Calculated properties

LDA predicts that Ag3Cu [I4/mmm] has a lowest ω_opt(Γ) (< 0 if imaginary) of 125.0 cm⁻¹.